First-principles data

Calculations on SnKPS4 (P2_1/c, no. 14) (300 K) with DFT-r2SCAN yield a 50% thermal conductivity accumulation frequency at 100 nm grain size of 24 cm-1 and a 90% thermal conductivity accumulation frequency at 100 nm grain size of 119 cm-1.
Calculations on chalcopyrite zinc silicon nitride (600 K) with DFT-r2SCAN yield a 50% thermal conductivity accumulation frequency at 100 nm grain size of 110 cm-1 and a 90% thermal conductivity accumulation frequency at 100 nm grain size of 414 cm-1.
With DFT-r2SCAN, we obtain for AlScY2O6 (P2_1/c, no. 14) (300 K) a 50% thermal conductivity accumulation frequency at 100 nm grain size of 94 cm-1 and a 90% thermal conductivity accumulation frequency at 100 nm grain size of 318 cm-1.
Calculations on TaGaSrO5 (C2/c, no. 15) (600 K) with DFT-r2SCAN yield a 50% thermal conductivity accumulation frequency at 100 nm grain size of 74 cm-1 and a 90% thermal conductivity accumulation frequency at 100 nm grain size of 363 cm-1.
Calculations on Cu3RbSe2 (P-3m1, no. 164) (300 K) with r2SCAN+rVV10 yield a 50% thermal conductivity accumulation frequency at 100 nm grain size of 35 cm-1 and a 90% thermal conductivity accumulation frequency at 100 nm grain size of 86 cm-1.
With DFT-r2SCAN, we obtain for Zn4Be3Si3O12S (P-43n) (at 300 K) a 50% thermal conductivity accumulation frequency at 100 nm grain size of 79 cm-1 and a 90% thermal conductivity accumulation frequency at 100 nm grain size of 174 cm-1.
Calculations on α-magnesium pyrovanadate (300 K) with DFT-r2SCAN yield a 50% thermal conductivity accumulation frequency at 100 nm grain size of 87 cm-1 and a 90% thermal conductivity accumulation frequency at 100 nm grain size of 203 cm-1.
Calculations on barium monoxide (BaO) (P6_3/mmc, no. 194) (300 K) with DFT-r2SCAN yield a 50% thermal conductivity accumulation frequency at 100 nm grain size of 77 cm-1 and a 90% thermal conductivity accumulation frequency at 100 nm grain size of 320 cm-1.
With r2SCAN+U, we obtain for VLi2F6 (P4_2/mnm, no. 136) (300 K) a 50% thermal conductivity accumulation frequency at 100 nm grain size of 91 cm-1 and a 90% thermal conductivity accumulation frequency at 100 nm grain size of 292 cm-1.
Calculations on antifluorite dipotassium oxide (300 K) with DFT-r2SCAN yield a 50% thermal conductivity accumulation frequency at 100 nm grain size of 83 cm-1 and a 90% thermal conductivity accumulation frequency at 100 nm grain size of 162 cm-1.
With DFT-r2SCAN, we obtain for Al2Mg2BaN4 (Cm, no. 8) (600 K) a 50% thermal conductivity accumulation frequency at 100 nm grain size of 165 cm-1 and a 90% thermal conductivity accumulation frequency at 100 nm grain size of 401 cm-1.
Calculations on MgKP (P4/nmm, no. 129) (600 K) with DFT-r2SCAN yield a 50% thermal conductivity accumulation frequency at 100 nm grain size of 83 cm-1 and a 90% thermal conductivity accumulation frequency at 100 nm grain size of 232 cm-1.